Simulation summary

| formula | symmetry | method | net spin moment [μB/atom] |
|---|---|---|---|
| MnCo₇ | Fm3̄m, no. 225 | TM | 1.84 |
| Ti₃NiPt₂ | Cmmm, no. 65 | r²SCAN | 0.00 |